We ran r2SCAN+rVV10 on InSbF$_6$ (R-3, No. 148) and found that its net magnetic moment μ is 0.00 μB/atom. We ran r2SCAN+rVV10 on MnHfI$_6$ (P-31c, No. 163) and found that its net magnetic moment μ is 0.00 μB/atom. We ran r2SCAN on Ba$_2$Y$_2$S$_5$ (Pmc2$_1$, No. 26) and found that its net magnetic moment μ is 0.00 μB/atom. We ran LDA on NbGeSb (P4/nmm, No. 129) and found that its net magnetic moment μ is 0.00 μB/atom. We ran r2SCAN+rVV10 on Mg$_2$Ag$_5$Cd (C2/m, No. 12) and found that its net magnetic moment μ is 0.00 μB/atom. When HfHg$_2$B (P-3m1, No. 164) is calculated with r2SCAN, the net magnetic moment μ is 0.00 μB/atom. When the (010) Fe$_5$Ni$_6$Cu surface (Cmmm, No. 65) (15.8 Å thick layer) is calculated with PBEsol, the net magnetic moment μ is 1.43 μB/atom. When Rb$_4$NaCr$_3$Br$_{12}$ (Im-3m, No. 229) is calculated with r2SCAN+U+rVV10, the net magnetic moment μ is 0.55 μB/atom.